{"formula": "K2Cu(CO3)2", "sg": "Fdd2", "xc": "r2SCAN and HSE06", "ε∞": 2.47, "lattice contribution to the permittivity ε_latt": 2.85, "refractive index": 1.57, "refractive index anisotropy (Δn)": 0.173, "sub-bandgap reflectance": 0.049, "αel [Å³ per formula unit]": 12.1}
{"formula": "KLiSi2O5", "sg": "P2_1", "expt.": "KLiSi2O5 (phase not stated): refractive index 1.54 (at 589 nm, greatest principal value)", "xc": "HSE", "ε∞": 2.35, "refractive index": 1.53, "refractive index anisotropy (Δn)": 0.013, "sub-bandgap reflectance": 0.044, "αel [Å³ per formula unit]": 8.72}
{"formula": "ZnBeSe2", "sg": "Pmc2_1", "xc": "r²SCAN", "ε∞": 5.94, "lattice contribution to the permittivity ε_latt": 2.55, "refractive index": 2.44, "refractive index anisotropy (Δn)": 0.040, "sub-bandgap reflectance": 0.175, "αel [Å³ per formula unit]": 11.8}
{"formula": "tetragonal silver cadmium iodide", "sg": "I-42m", "xc": "r2SCAN and r2SCAN+rVV10", "ε∞": 4.50, "lattice contribution to the permittivity ε_latt": 1.91, "refractive index": 2.12, "refractive index anisotropy (Δn)": 0.008, "sub-bandgap reflectance": 0.129, "αel [Å³ per formula unit]": 33.0}
{"formula": "KCN7 (potassium 5-azidotetrazolate)", "sg": "P2_1/c", "xc": "r²SCAN", "ε∞": 2.46, "lattice contribution to the permittivity ε_latt": 1.86, "refractive index": 1.57, "refractive index anisotropy (Δn)": 0.390, "sub-bandgap reflectance": 0.049, "αel [Å³ per formula unit]": 10.4}
{"formula": "Ba4O3", "sg": "P-43m", "xc": "r2SCAN and r2SCAN+rVV10", "ε∞": 17.4, "lattice contribution to the permittivity ε_latt": 4.17, "refractive index": 4.18, "refractive index anisotropy (Δn)": 0.000, "sub-bandgap reflectance": 0.377, "αel [Å³ per formula unit]": 44.3}
{"formula": "K(NH3)2NH2", "sg": "C222_1", "xc": "r2SCAN and r2SCAN+rVV10", "ε∞": 2.49, "lattice contribution to the permittivity ε_latt": 3.50, "refractive index": 1.58, "refractive index anisotropy (Δn)": 0.121, "sub-bandgap reflectance": 0.050, "αel [Å³ per formula unit]": 8.44}
{"formula": "AgRuF7", "sg": "P2_1/c", "xc": "r2SCAN+rVV10 and HSE06", "ε∞": 3.24, "lattice contribution to the permittivity ε_latt": 2.90, "refractive index": 1.80, "refractive index anisotropy (Δn)": 0.306, "sub-bandgap reflectance": 0.081, "αel [Å³ per formula unit]": 12.5}